compound, space group, theory, result
Ge2HfSnO6, P4/mmm, PBE, volume of the conventional unit cell 136.0 Å³; number of atoms in the cell 10
NbMnRu2, P4/mmm, r2SCAN, conventional cell volume 58.80 Å³; number of formula units Z 1
Ti12N13, #164, r2SCAN+rVV10, cell volume 236.0 Å³; number of atoms in the cell 25
magnesium germanium arsenide, #122, r2SCAN+rVV10, unit cell volume (16 atoms) 390.8 Å³; volume per atom 24.42 Å³
Y5N4, P-1, r2SCAN, volume of the unit cell 898.0 Å³; number of formula units Z 6; volume per atom 16.63 Å³
SiO2, Cm, non-SCC DFTB (tight binding), unit cell volume 1262 Å³; number of atoms in the cell 72; volume per atom 17.53 Å³
TlMnIO6, #149, r2SCAN, unit-cell volume 138.5 Å³; number of atoms in the cell 9
La2MnNiO6, P21/c, SevenNet-0 (machine-learned potential), unit-cell volume (Z = 2) 240.8 Å³
Mg3ZnNi2In3, P-62m, HSE06, unit cell volume 158.2 Å³; number of formula units Z 1
Mg4Rh2PdAg, #166, r2SCAN, cell volume (hexagonal axes) 372.5 Å³; number of formula units Z 3
hcp nickel, #194, MEAM (force field), cell volume V (2 atoms) 21.87 Å³
Y4PtGa3, #44, r2SCAN, cell volume V (16 atoms) 375.0 Å³
NaBe4P3, R-3m, MS1, cell volume (hexagonal axes) 346.0 Å³; number of atoms in the cell 24
Zr2Sn3S4Se6, P3m1, optB86b-vdW, volume of the conventional unit cell 369.5 Å³; number of formula units Z 1
CsCl-type RhHf, -, HSE06, conventional cell volume 34.44 Å³; number of formula units Z 1
tetragonal CsAuCl3 perovskite, I4/mmm, LDA, volume of the conventional unit cell (Z = 4) 514.9 Å³
MgZn4O5, #119, PET-OMat-S (machine-learned potential), unit cell volume 247.2 Å³; number of formula units Z 2; volume per atom 12.36 Å³
InGaS2, #23, PET-OMAD-S (machine-learned potential), unit cell volume 352.2 Å³; number of formula units Z 4
Re2Al, #139, r2SCAN, unit cell volume 85.20 Å³; number of atoms in the cell 6
CoAlVO4, Imma, r2SCAN, cell volume 280.0 Å³; number of formula units Z 4
bismuth indate, #10, PBEsol, unit-cell volume 187.1 Å³; number of formula units Z 2
Lu, P63/mmc, r2SCAN, unit cell volume 58.74 Å³; number of atoms in the cell 2; volume per atom 29.37 Å³
GdYGa2O6, #26, r2SCAN, unit cell volume (20 atoms) 222.0 Å³; volume per atom 11.10 Å³
CaC4O4, I41/amd, r2SCAN+D3(BJ), volume of the unit cell (Z = 4) 481.7 Å³; volume per atom 13.38 Å³
Pt2TaSi, #26, PBE, unit cell volume 127.6 Å³; number of formula units Z 2
FeSb2S4, #62, PET-MAD-S 1.6 (machine-learned potential), conventional cell volume 571.4 Å³; number of atoms in the cell 28; volume per atom 20.41 Å³
Pb3ZrTi2O9, #99, LAK, cell volume V (15 atoms) 210.5 Å³; volume per atom 14.03 Å³
fluorite-type barium bromide, #225, PET-OMAD-S (machine-learned potential), cell volume V 442.4 Å³; number of formula units Z 4
Ho2Cr2C3, #12, r2SCAN, unit-cell volume (14 atoms) 185.4 Å³
Ru3Ni2, #123, vdW-DF-cx, cell volume (Z = 2) 123.5 Å³
AgCuS2, P21/c, PBEsol, unit-cell volume 137.5 Å³; number of formula units Z 2; volume per atom 17.19 Å³
CrTiTaC3, #44, r2SCAN, unit-cell volume 123.0 Å³; number of atoms in the cell 12; volume per atom 10.25 Å³